Computed values

Q: What does r2SCAN+U give for CrLi$_{3}$Cl$_{6}$ in R$\bar{3}$?
A: The volume of the conventional unit cell (hexagonal axes, Z = 6) is 1217 Å³.

Q: What does r²SCAN give for La5InSn3 in P63/mcm?
A: The unit cell volume is 579.2 Å³ and the number of atoms in the cell is 18.

Q: What does MACE-MPA-0 (machine-learned potential) give for MoCuCo in P21/m?
A: The volume of the conventional unit cell (6 atoms) is 75.01 Å³ and the volume per atom is 12.50 Å³.

Q: What does r2SCAN+U give for Co3Cr(PO4)4 in Pm?
A: The cell volume (Z = 1) is 264.5 Å³.

Q: What does r²SCAN give for rock-salt BaS in Fm-3m?
A: The unit cell volume (Z = 4) is 267.4 Å³.

Q: What does r²SCAN give for Ge2C in I41/amd?
A: The volume of the conventional unit cell is 182.5 Å³ and the number of atoms in the cell is 12.

Task: estimate the PBEsol result for In3PAsSb in P3m1.
Answer: unit cell volume (6 atoms) 175.9 Å³

Q: What does PBEsol give for MoTiTaP$_{3}$ in P3m1?
A: The conventional cell volume (6 atoms) is 88.77 Å³.

Task: estimate the PBEsol result for BiZnZr$_{6}$Sb in P$\bar{6}$.
Answer: unit cell volume 195.1 Å³ and number of formula units Z 1

Task: estimate the PBE result for Ir2Ni2GeSi in P-6m2.
Answer: cell volume 76.82 Å³ and number of atoms in the cell 6

Task: estimate the r²SCAN result for ZnAg$_{2}$Pt$_{2}$ in I4/mmm.
Answer: unit-cell volume 155.4 Å³, number of formula units Z 2 and volume per atom 15.54 Å³

Q: What does r²SCAN give for CrK$_{3}$O$_{4}$ in I$\bar{4}$2m?
A: The unit cell volume is 290.9 Å³ and the number of formula units Z is 2.

Q: What does r²SCAN give for Be2Si in Fm-3m?
A: The conventional cell volume is 147.5 Å³ and the number of atoms in the cell is 12.

Q: What does r²SCAN give for LiSrAs in P-6m2?
A: The conventional cell volume (3 atoms) is 72.45 Å³.

Task: estimate the PBE result for YNa$_{3}$Cl$_{6}$ in Fm$\bar{3}$m.
Answer: unit-cell volume 1186 Å³ and number of atoms in the cell 40

Task: estimate the PBEsol result for Ru$_{2}$TiWO$_{8}$ in P2/m.
Answer: unit-cell volume 127.1 Å³ and number of formula units Z 1

Task: estimate the r²SCAN result for YZnIn in Imm2.
Answer: unit cell volume 272.3 Å³ and number of atoms in the cell 12

Task: estimate the r²SCAN result for CrO$_{2}$ in Pa$\bar{3}$.
Answer: unit-cell volume 104.8 Å³ and number of formula units Z 4

Q: What does GFN1-xTB (tight binding) give for ordered Sn$_{0.5}$Ge$_{0.5}$ in Cm?
A: The cell volume V (12 atoms) is 338.2 Å³.

Task: estimate the MACE-MPA-0 (machine-learned potential) result for Ta6W5Ru in Immm.
Answer: volume of the unit cell 405.8 Å³ and number of atoms in the cell 24

Q: What does optB88-vdW give for CaSe in P6$_{3}$/mmc?
A: The unit cell volume is 106.6 Å³ and the number of atoms in the cell is 4.

Q: What does r²SCAN give for AgLaSi in P$\bar{6}$m2?
A: The volume of the unit cell (Z = 1) is 71.40 Å³.

Task: estimate the r²SCAN result for Ni$_{11}$Sc$_{3}$Ge$_{4}$ in P6$_{3}$/mmc.
Answer: volume of the conventional unit cell (Z = 2) 465.5 Å³

Q: What does EAM (force field) give for Ag$_{2}$PtPd in F222?
A: The unit cell volume is 246.2 Å³ and the number of formula units Z is 4.

Q: What does r²SCAN give for MoSi$_{2}$P$_{4}$ in R3m?
A: The volume of the unit cell (hexagonal axes) is 401.3 Å³ and the number of atoms in the cell is 21.

Task: estimate the r²SCAN result for MnBiO3 in Pm-3m.
Answer: unit cell volume 58.06 Å³ and number of formula units Z 1

Task: estimate the HSE06 result for Zr$_{2}$O in P$\bar{3}$m1.
Answer: conventional cell volume 47.65 Å³ and number of atoms in the cell 3

Q: What does BEEF-vdW give for CuCdSb in F$\bar{4}$3m?
A: The unit cell volume (12 atoms) is 267.8 Å³.

Q: What does r²SCAN give for AlTiN in P3m1?
A: The volume of the conventional unit cell (Z = 8) is 292.1 Å³.

Task: estimate the vdW-DF-cx+U result for half-Heusler PdGdSb.
Answer: unit-cell volume (Z = 4) 284.4 Å³

Q: What does PBE give for NbAl$_{4}$C$_{4}$ in P$\bar{3}$m1?
A: The volume of the conventional unit cell is 207.3 Å³, the number of atoms in the cell is 18 and the volume per atom is 11.52 Å³.

Q: What does r²SCAN give for YCa$_{3}$O$_{4}$ in C2/m?
A: The unit cell volume (Z = 2) is 219.5 Å³.